First-principles data

[DFT-LDA] SnSi5N8 in Pm: cell volume (14 atoms) = 156.7 Å³
[SevenNet-0+D3(BJ) (machine-learned potential)] cubic spinel Zn2GeO4: cell volume = 592.7 Å³, number of formula units Z = 8
[MACE-MPA-0 (machine-learned potential)] Cd2SnSiAs4 in I-42m: cell volume = 434.1 Å³, number of formula units Z = 2
[DFT (PBEsol)] Zn2HgBeS4 in I-42m: cell volume (16 atoms) = 303.8 Å³
[DFT (r2SCAN)] Pt2KRbO4 in Amm2: cell volume = 331.5 Å³, number of atoms in the cell = 16
[r2SCAN+U] GaMnCuO3 in P3m1: cell volume = 69.48 Å³, number of formula units Z = 1, volume per atom = 11.58 Å³
[hybrid DFT (HSE06)] CsCl-type PdLi: cell volume = 26.34 Å³, number of atoms in the cell = 2
[DFT (r2SCAN)] ZnRh2MgSc4 in R-3m: cell volume (hexagonal axes) = 435.8 Å³, number of atoms in the cell = 24
[r2SCAN+rVV10] PbSc2O4 in Pmmn: cell volume (Z = 2) = 204.7 Å³
[DFT (r2SCAN)] inverse perovskite AuK3O: cell volume = 142.4 Å³, number of formula units Z = 1
[hybrid DFT (HSE06)] Zn2HgMgTeSe3 in Cc: cell volume (32 atoms) = 858.6 Å³, volume per atom = 26.83 Å³
[r2SCAN+U] WFeBa2O6 in Immm: cell volume (Z = 2) = 272.0 Å³, volume per atom = 13.60 Å³
[DFT (r2SCAN)] Cs3LuSb2 in Ibam: cell volume = 1198 Å³, number of atoms in the cell = 24, volume per atom = 49.92 Å³
[SevenNet-0 (machine-learned potential)] Cu3Mg2As in R-3m: cell volume (hexagonal axes) = 275.4 Å³, number of atoms in the cell = 18
[DFT (r2SCAN)] MoW2Si in P42/mmc: cell volume = 118.0 Å³, number of formula units Z = 2
[DFT (PBEsol)] InScY2N4 in R-3m: cell volume (hexagonal axes) = 313.5 Å³, number of atoms in the cell = 24
[r2SCAN+U] K2Co(H2P2O7)2·2H2O in P-1: cell volume (Z = 1) = 357.4 Å³
[r2SCAN+rVV10] chalcopyrite CuGaSe2 in I-42d: cell volume = 344.3 Å³, number of atoms in the cell = 16
[rVV10] CaPdAlGe in R3m: cell volume (hexagonal axes, Z = 3) = 256.3 Å³
[Stillinger-Weber (force field)] Hg3Cd3Se2Te4 in Pmm2: cell volume (12 atoms) = 380.7 Å³
[DFT (PBEsol)] Si4Se5SO2 in C2: cell volume = 540.4 Å³, number of atoms in the cell = 24, volume per atom = 22.52 Å³
[DFT (r2SCAN)] Ga2NiTi6 in P-62m: cell volume (9 atoms) = 143.8 Å³, volume per atom = 15.98 Å³
[DFT (PBEsol)] AlGaPN in P3m1: cell volume (Z = 1) = 61.70 Å³
[DFT (PBEsol)] Ti3IrGa5 in P-62m: cell volume = 138.8 Å³, number of atoms in the cell = 9